* Ga4GeAs2Te in I-42m: r²SCAN+rVV10 a-axis lattice thermal conductivity at 300 K (r2SCAN, phonon BTE) 17.42 W m-1 K-1, κ_lat,b (300 K, BTE, r2SCAN) 17.42 W m-1 K-1, κph ∥ c (300 K, BTE, r2SCAN) 15.34 W m-1 K-1, phonon mean-free-path at a normalised accumulated thermal conductivity of 0.5 at 300 K (Peierls–Boltzmann equation, r²SCAN) 154.5 nm, isotope-pure κph at T = 300 K, averaged over directions (BTE, r2SCAN) 17.17 W m-1 K-1, proportion of heat-carrying phonon scattering due to four-phonon interactions in an r2SCAN BTE calculation at 300 K 9.5 %
* Li7SbO6 in R3: DFT-r2SCAN a-axis lattice thermal conductivity at 300 K (r2SCAN, phonon BTE) 4.37 W m-1 K-1, κ_lat,b (300 K, BTE, r2SCAN) 4.37 W m-1 K-1, κph ∥ c (300 K, BTE, r2SCAN) 6.01 W m-1 K-1, phonon mean-free-path at a normalised accumulated thermal conductivity of 0.5 at 300 K (Peierls–Boltzmann equation, r²SCAN) 25.2 nm, isotope-pure κph at T = 300 K, averaged over directions (BTE, r2SCAN) 4.94 W m-1 K-1, proportion of heat-carrying phonon scattering due to four-phonon interactions in an r2SCAN BTE calculation at 300 K 6.9 %
* Ga4TeSe3 in P63mc: r²SCAN+rVV10 a-axis lattice thermal conductivity at 300 K (r2SCAN, phonon BTE) 18.13 W m-1 K-1, κ_lat,b (300 K, BTE, r2SCAN) 18.13 W m-1 K-1, κph ∥ c (300 K, BTE, r2SCAN) 0.82 W m-1 K-1, phonon mean-free-path at a normalised accumulated thermal conductivity of 0.5 at 300 K (Peierls–Boltzmann equation, r²SCAN) 109.9 nm, isotope-pure κph at T = 300 K, averaged over directions (BTE, r2SCAN) 12.94 W m-1 K-1, proportion of heat-carrying phonon scattering due to four-phonon interactions in an r2SCAN BTE calculation at 300 K 8.1 %
* Al2Si2O7 in P21/c: DFT-r2SCAN a-axis lattice thermal conductivity at 300 K (r2SCAN, phonon BTE) 19.22 W m-1 K-1, κ_lat,b (300 K, BTE, r2SCAN) 18.90 W m-1 K-1, κph ∥ c (300 K, BTE, r2SCAN) 17.83 W m-1 K-1, phonon mean-free-path at a normalised accumulated thermal conductivity of 0.5 at 300 K (Peierls–Boltzmann equation, r²SCAN) 112.3 nm, isotope-pure κph at T = 300 K, averaged over directions (BTE, r2SCAN) 19.02 W m-1 K-1, proportion of heat-carrying phonon scattering due to four-phonon interactions in an r2SCAN BTE calculation at 300 K 6.9 %
* Cs3AgAl4O8 in Cmcm: DFT-r2SCAN a-axis lattice thermal conductivity at 300 K (r2SCAN, phonon BTE) 3.10 W m-1 K-1, κ_lat,b (300 K, BTE, r2SCAN) 2.15 W m-1 K-1, κph ∥ c (300 K, BTE, r2SCAN) 4.24 W m-1 K-1, phonon mean-free-path at a normalised accumulated thermal conductivity of 0.5 at 300 K (Peierls–Boltzmann equation, r²SCAN) 4.3 nm, isotope-pure κph at T = 300 K, averaged over directions (BTE, r2SCAN) 3.17 W m-1 K-1, proportion of heat-carrying phonon scattering due to four-phonon interactions in an r2SCAN BTE calculation at 300 K 11.2 %
* YAl3N4 in Cm: DFT-r2SCAN a-axis lattice thermal conductivity at 300 K (r2SCAN, phonon BTE) 23.85 W m-1 K-1, κ_lat,b (300 K, BTE, r2SCAN) 44.30 W m-1 K-1, κph ∥ c (300 K, BTE, r2SCAN) 21.61 W m-1 K-1, phonon mean-free-path at a normalised accumulated thermal conductivity of 0.5 at 300 K (Peierls–Boltzmann equation, r²SCAN) 62.2 nm, isotope-pure κph at T = 300 K, averaged over directions (BTE, r2SCAN) 29.35 W m-1 K-1, proportion of heat-carrying phonon scattering due to four-phonon interactions in an r2SCAN BTE calculation at 300 K 2.0 %
* BiScTe3 in R3m: r²SCAN+rVV10 a-axis lattice thermal conductivity at 300 K (r2SCAN, phonon BTE) 3.03 W m-1 K-1, κ_lat,b (300 K, BTE, r2SCAN) 3.03 W m-1 K-1, κph ∥ c (300 K, BTE, r2SCAN) 0.98 W m-1 K-1, phonon mean-free-path at a normalised accumulated thermal conductivity of 0.5 at 300 K (Peierls–Boltzmann equation, r²SCAN) 36.5 nm, isotope-pure κph at T = 300 K, averaged over directions (BTE, r2SCAN) 2.37 W m-1 K-1, proportion of heat-carrying phonon scattering due to four-phonon interactions in an r2SCAN BTE calculation at 300 K 7.5 %
* chalcopyrite CdSiAs2 in I-42d: r²SCAN+rVV10 a-axis lattice thermal conductivity at 300 K (r2SCAN, phonon BTE) 7.74 W m-1 K-1, κ_lat,b (300 K, BTE, r2SCAN) 7.74 W m-1 K-1, κph ∥ c (300 K, BTE, r2SCAN) 6.87 W m-1 K-1, phonon mean-free-path at a normalised accumulated thermal conductivity of 0.5 at 300 K (Peierls–Boltzmann equation, r²SCAN) 199.6 nm, isotope-pure κph at T = 300 K, averaged over directions (BTE, r2SCAN) 7.56 W m-1 K-1, proportion of heat-carrying phonon scattering due to four-phonon interactions in an r2SCAN BTE calculation at 300 K 15.0 %
* SrCa2CdO4 in Cmmm: DFT-r2SCAN a-axis lattice thermal conductivity at 300 K (r2SCAN, phonon BTE) 7.73 W m-1 K-1, κ_lat,b (300 K, BTE, r2SCAN) 6.54 W m-1 K-1, κph ∥ c (300 K, BTE, r2SCAN) 9.04 W m-1 K-1, phonon mean-free-path at a normalised accumulated thermal conductivity of 0.5 at 300 K (Peierls–Boltzmann equation, r²SCAN) 52.0 nm, isotope-pure κph at T = 300 K, averaged over directions (BTE, r2SCAN) 7.85 W m-1 K-1, 4-phonon to total scattering rate ratio τ_4ph⁻¹/τ_tot⁻¹ for heat-carrying modes at 300 K (r2SCAN) 12 %
* Cs2NpO4 in I4/mmm: r²SCAN+rVV10 (remark: without scattering by spins) a-axis lattice thermal conductivity at 300 K (r2SCAN, phonon BTE) 6.14 W m-1 K-1, κ_lat,b (300 K, BTE, r2SCAN) 6.14 W m-1 K-1, κph ∥ c (300 K, BTE, r2SCAN) 1.51 W m-1 K-1, isotope-pure κph at T = 300 K, averaged over directions (BTE, r2SCAN) 4.61 W m-1 K-1, largest eigenvalue of κ_lat (r2SCAN, phonon BTE, T = 300 K) 6.14 W m-1 K-1
* monoclinic double perovskite Sr2ScNbO6: DFT-r2SCAN a-axis lattice thermal conductivity at 300 K (r2SCAN, phonon BTE) 3.09 W m-1 K-1, κ_lat,b (300 K, BTE, r2SCAN) 3.31 W m-1 K-1, κph ∥ c (300 K, BTE, r2SCAN) 3.19 W m-1 K-1, phonon mean-free-path at a normalised accumulated thermal conductivity of 0.5 at 300 K (Peierls–Boltzmann equation, r²SCAN) 13.9 nm, isotope-pure κph at T = 300 K, averaged over directions (BTE, r2SCAN) 3.21 W m-1 K-1, proportion of heat-carrying phonon scattering due to four-phonon interactions in an r2SCAN BTE calculation at 300 K 11.9 %
* KGe3As3 in Pnma: r²SCAN+rVV10 a-axis lattice thermal conductivity at 300 K (r2SCAN, phonon BTE) 1.26 W m-1 K-1, κ_lat,b (300 K, BTE, r2SCAN) 5.53 W m-1 K-1, κph ∥ c (300 K, BTE, r2SCAN) 0.42 W m-1 K-1, phonon mean-free-path at a normalised accumulated thermal conductivity of 0.5 at 300 K (Peierls–Boltzmann equation, r²SCAN) 21.6 nm, isotope-pure κph at T = 300 K, averaged over directions (BTE, r2SCAN) 2.49 W m-1 K-1, proportion of heat-carrying phonon scattering due to four-phonon interactions in an r2SCAN BTE calculation at 300 K 10.0 %
* HgSiSb2 in I-42d: r²SCAN+rVV10 (remark: without scattering by electrons) a-axis lattice thermal conductivity at 300 K (r2SCAN, phonon BTE) 1.42 W m-1 K-1, κ_lat,b (300 K, BTE, r2SCAN) 1.42 W m-1 K-1, κph ∥ c (300 K, BTE, r2SCAN) 1.22 W m-1 K-1, isotope-pure κph at T = 300 K, averaged over directions (BTE, r2SCAN) 1.38 W m-1 K-1, largest eigenvalue of κ_lat (r2SCAN, phonon BTE, T = 300 K) 1.42 W m-1 K-1
* MgCdGe2P4 in I-4: DFT-r2SCAN a-axis lattice thermal conductivity at 300 K (r2SCAN, phonon BTE) 13.88 W m-1 K-1, κ_lat,b (300 K, BTE, r2SCAN) 13.88 W m-1 K-1, κph ∥ c (300 K, BTE, r2SCAN) 13.05 W m-1 K-1, phonon mean-free-path at a normalised accumulated thermal conductivity of 0.5 at 300 K (Peierls–Boltzmann equation, r²SCAN) 292.4 nm, isotope-pure κph at T = 300 K, averaged over directions (BTE, r2SCAN) 14.25 W m-1 K-1, proportion of heat-carrying phonon scattering due to four-phonon interactions in an r2SCAN BTE calculation at 300 K 8.6 %
* epsilon-VO(PO4) in Cc: DFT-r2SCAN a-axis lattice thermal conductivity at 300 K (r2SCAN, phonon BTE) 7.98 W m-1 K-1, κ_lat,b (300 K, BTE, r2SCAN) 3.57 W m-1 K-1, κph ∥ c (300 K, BTE, r2SCAN) 6.90 W m-1 K-1, phonon mean-free-path at a normalised accumulated thermal conductivity of 0.5 at 300 K (Peierls–Boltzmann equation, r²SCAN) 21.6 nm, isotope-pure κph at T = 300 K, averaged over directions (BTE, r2SCAN) 5.36 W m-1 K-1, proportion of heat-carrying phonon scattering due to four-phonon interactions in an r2SCAN BTE calculation at 300 K 15.2 %
* In5As3S3 in Pmm2: r²SCAN+rVV10 a-axis lattice thermal conductivity at 300 K (r2SCAN, phonon BTE) 6.33 W m-1 K-1, κ_lat,b (300 K, BTE, r2SCAN) 2.32 W m-1 K-1, κph ∥ c (300 K, BTE, r2SCAN) 3.33 W m-1 K-1, phonon mean-free-path at a normalised accumulated thermal conductivity of 0.5 at 300 K (Peierls–Boltzmann equation, r²SCAN) 65.4 nm, isotope-pure κph at T = 300 K, averaged over directions (BTE, r2SCAN) 4.01 W m-1 K-1, proportion of heat-carrying phonon scattering due to four-phonon interactions in an r2SCAN BTE calculation at 300 K 32.5 %
* Ag2Ga2Te3Se in C2: r²SCAN+rVV10 a-axis lattice thermal conductivity at 300 K (r2SCAN, phonon BTE) 1.03 W m-1 K-1, κ_lat,b (300 K, BTE, r2SCAN) 1.08 W m-1 K-1, κph ∥ c (300 K, BTE, r2SCAN) 1.09 W m-1 K-1, phonon mean-free-path at a normalised accumulated thermal conductivity of 0.5 at 300 K (Peierls–Boltzmann equation, r²SCAN) 21.0 nm, isotope-pure κph at T = 300 K, averaged over directions (BTE, r2SCAN) 1.05 W m-1 K-1, r2SCAN+rVV10 four-phonon scattering fraction for heat-carrying modes at 300 K 25.6 %
* Cu2CdSnTeS3 in Cm: DFT-r2SCAN a-axis lattice thermal conductivity at 300 K (r2SCAN, phonon BTE) 4.68 W m-1 K-1, κ_lat,b (300 K, BTE, r2SCAN) 4.74 W m-1 K-1, κph ∥ c (300 K, BTE, r2SCAN) 4.22 W m-1 K-1, phonon mean-free-path at a normalised accumulated thermal conductivity of 0.5 at 300 K (Peierls–Boltzmann equation, r²SCAN) 114.3 nm, isotope-pure κph at T = 300 K, averaged over directions (BTE, r2SCAN) 4.51 W m-1 K-1, proportion of heat-carrying phonon scattering due to four-phonon interactions in an r2SCAN BTE calculation at 300 K 18.0 %
* stannite-type CuZn2InSe4: DFT-r2SCAN a-axis lattice thermal conductivity at 300 K (r2SCAN, phonon BTE) 8.23 W m-1 K-1, κ_lat,b (300 K, BTE, r2SCAN) 8.23 W m-1 K-1, κph ∥ c (300 K, BTE, r2SCAN) 8.27 W m-1 K-1, phonon mean-free-path at a normalised accumulated thermal conductivity of 0.5 at 300 K (Peierls–Boltzmann equation, r²SCAN) 120.8 nm, isotope-pure κph at T = 300 K, averaged over directions (BTE, r2SCAN) 8.35 W m-1 K-1, proportion of heat-carrying phonon scattering due to four-phonon interactions in an r2SCAN BTE calculation at 300 K 14.6 %